First-principles data

[HSE06 + spin-orbit coupling] YAl3O6 (C2/c), electrons: thermoelectric power (TEP) at 300 K with doping of 1e+18 per cubic centimetre = -397 μV/K, thermoelectric power (TEP) at 300 K with doping of 1e+19 per cubic centimetre = -207 μV/K, thermoelectric power (TEP) at 300 K with doping of 1e+20 per cubic centimetre = -66 μV/K
[HSE06 + spin-orbit coupling] AlF9Sc2 (P-3m1, no. 164), p-type carriers: thermoelectric power (TEP) at 300 K with doping of 1e+18 per cubic centimetre = 811 μV/K, thermoelectric power (TEP) at 300 K with doping of 1e+19 per cubic centimetre = 613 μV/K, thermoelectric power (TEP) at 300 K with doping of 1e+20 per cubic centimetre = 414 μV/K, thermoelectric power (TEP) at 300 K with doping of 1e+21 per cubic centimetre = 216 μV/K
[r²SCAN + spin-orbit coupling] Na3As-type trisodium phosphide, p-type carriers (remark: The undoped crystal's own electrons and holes change the coefficient by 10 μV/K or more up to 10¹⁸ per cm³ at 900 K, and the second set's often at heavier doping and lower temperature too. Those values hang on the gap, and on giving electrons and holes the same relaxation time. r2SCAN usually makes a gap too narrow. HSE06 gives these bands a gap of 1.08 eV): thermoelectric power (TEP) at 300 K with doping of 1e+18 per cubic centimetre = 692 μV/K, thermoelectric power (TEP) at 300 K with doping of 1e+19 per cubic centimetre = 494 μV/K, thermoelectric power (TEP) at 300 K with doping of 1e+20 per cubic centimetre = 299 μV/K, thermoelectric power (TEP) at 300 K with doping of 1e+21 per cubic centimetre = 123 μV/K
[HSE06 + spin-orbit coupling] Ca2Bi (I4/mmm), holes: thermoelectric power (TEP) at 300 K with doping of 1e+18 per cubic centimetre = 606 μV/K, thermoelectric power (TEP) at 300 K with doping of 1e+19 per cubic centimetre = 409 μV/K, thermoelectric power (TEP) at 300 K with doping of 1e+20 per cubic centimetre = 222 μV/K, thermoelectric power (TEP) at 300 K with doping of 1e+21 per cubic centimetre = 87 μV/K
[HSE06 + spin-orbit coupling] Sb2OSe2 (C2/m), electrons: thermoelectric power (TEP) at 300 K with doping of 1e+18 per cubic centimetre = -536 μV/K, thermoelectric power (TEP) at 300 K with doping of 1e+19 per cubic centimetre = -340 μV/K, thermoelectric power (TEP) at 300 K with doping of 1e+20 per cubic centimetre = -158 μV/K, thermoelectric power (TEP) at 300 K with doping of 1e+21 per cubic centimetre = -15 μV/K
[r²SCAN + spin-orbit coupling] Al2InSb3 (Cc, no. 9), p-type carriers (remark: The undoped crystal's own electrons and holes change the coefficient by 10 μV/K or more up to 10¹⁸ per cm³ at 900 K, and the second set's often at heavier doping and lower temperature too. Those values hang on the gap, and on giving electrons and holes the same relaxation time. r2SCAN usually makes a gap too narrow. HSE06 gives these bands a gap of 1.39 eV): thermoelectric power (TEP) at 300 K with doping of 1e+18 per cubic centimetre = 428 μV/K, thermoelectric power (TEP) at 300 K with doping of 1e+19 per cubic centimetre = 236 μV/K, thermoelectric power (TEP) at 300 K with doping of 1e+20 per cubic centimetre = 84 μV/K, thermoelectric power (TEP) at 300 K with doping of 1e+21 per cubic centimetre = 29 μV/K
[HSE06 + spin-orbit coupling] Bi2O2Se3Sr2 (C2/m, no. 12), n-type carriers: thermoelectric power (TEP) at 300 K with doping of 1e+18 per cubic centimetre = -554 μV/K, thermoelectric power (TEP) at 300 K with doping of 1e+19 per cubic centimetre = -356 μV/K, thermoelectric power (TEP) at 300 K with doping of 1e+20 per cubic centimetre = -165 μV/K, thermoelectric power (TEP) at 300 K with doping of 1e+21 per cubic centimetre = -23 μV/K
[HSE06 + spin-orbit coupling] BaMgH4 (Cmcm), holes: thermoelectric power (TEP) at 300 K with doping of 1e+18 per cubic centimetre = 418 μV/K, thermoelectric power (TEP) at 300 K with doping of 1e+19 per cubic centimetre = 226 μV/K, thermoelectric power (TEP) at 300 K with doping of 1e+20 per cubic centimetre = 77 μV/K
[r²SCAN + spin-orbit coupling] antifluorite dimagnesium stannide, n-type carriers (remark: The undoped crystal's own electrons and holes change the coefficient by 10 μV/K or more up to 10¹⁹ per cm³ at 300 K, up to 10²⁰ at 600 K and up to 10²⁰ at 900 K, and the second set's often at heavier doping and lower temperature too. Those values hang on the gap, and on giving electrons and holes the same relaxation time. r2SCAN usually makes a gap too narrow. HSE06 gives these bands a gap of 0.03 eV): thermoelectric power (TEP) at 300 K with doping of 1e+18 per cubic centimetre = -70 μV/K, thermoelectric power (TEP) at 300 K with doping of 1e+19 per cubic centimetre = -174 μV/K, thermoelectric power (TEP) at 300 K with doping of 1e+20 per cubic centimetre = -100 μV/K, thermoelectric power (TEP) at 300 K with doping of 1e+21 per cubic centimetre = -43 μV/K
[HSE06 + spin-orbit coupling] α-silver aluminium oxide, n-type carriers: thermoelectric power (TEP) at 300 K with doping of 1e+18 per cubic centimetre = -438 μV/K, thermoelectric power (TEP) at 300 K with doping of 1e+19 per cubic centimetre = -246 μV/K, thermoelectric power (TEP) at 300 K with doping of 1e+20 per cubic centimetre = -89 μV/K, thermoelectric power (TEP) at 300 K with doping of 1e+21 per cubic centimetre = -24 μV/K
[r²SCAN + spin-orbit coupling] CuPtGaO4 (Imma), electrons (remark: The undoped crystal's own electrons and holes change the coefficient by 10 μV/K or more up to 10¹⁹ per cm³ at 600 K and up to 10²⁰ at 900 K, and the second set's often at heavier doping and lower temperature too. Those values hang on the gap, and on giving electrons and holes the same relaxation time. r2SCAN usually makes a gap too narrow. HSE06 gives these bands a gap of 1.43 eV): thermoelectric power (TEP) at 300 K with doping of 1e+18 per cubic centimetre = -444 μV/K, thermoelectric power (TEP) at 300 K with doping of 1e+19 per cubic centimetre = -250 μV/K, thermoelectric power (TEP) at 300 K with doping of 1e+20 per cubic centimetre = -95 μV/K, thermoelectric power (TEP) at 300 K with doping of 1e+21 per cubic centimetre = -70 μV/K
[r²SCAN + spin-orbit coupling] H8Mg2Na2Ru (Pbam, no. 55), n-type carriers: thermoelectric power (TEP) at 300 K with doping of 1e+18 per cubic centimetre = -579 μV/K, thermoelectric power (TEP) at 300 K with doping of 1e+19 per cubic centimetre = -381 μV/K, thermoelectric power (TEP) at 300 K with doping of 1e+20 per cubic centimetre = -184 μV/K, thermoelectric power (TEP) at 300 K with doping of 1e+21 per cubic centimetre = -42 μV/K